Calculations on Hf3AuCu2Zn3 (space group P-62m, #189) with PBEsol yield a volume of the conventional unit cell of 144.5 Å³ and a number of atoms in the cell of 9.

Calculations on Rb3SiH7 (space group P4/mbm, #127) with r2SCAN yield a volume of the conventional unit cell of 349.1 Å³ and a number of atoms in the cell of 22.

With r2SCAN, we obtain for Sr2ZnGe2O7 melilite a volume of the conventional unit cell (Z = 2) of 355.9 Å³.

Calculations on CsMnFeO6 (space group P-31m, #162) with PBEsol (remark: not the ground state; doubtful) yield a volume of the conventional unit cell (Z = 2) of 268.0 Å³.

Calculations on SnGe (space group F-43m, #216) with r2SCAN yield a volume of the conventional unit cell of 229.5 Å³ and a number of formula units Z of 4.

Calculations on BaMgRh2N2 (space group P4/mmm, #123) with r2SCAN yield a volume of the conventional unit cell of 109.1 Å³ and a number of formula units Z of 1.

With r2SCAN, we obtain for MnNiAl2 (space group P4/mmm, #123) a volume of the conventional unit cell (Z = 1) of 51.08 Å³ and a volume per atom of 12.77 Å³.

Calculations on Sn7Pb2Si5 (space group R3m, #160) with PET-OMAD-S (machine-learned potential) yield a volume of the conventional unit cell (hexagonal axes) of 1247 Å³ and a number of formula units Z of 3.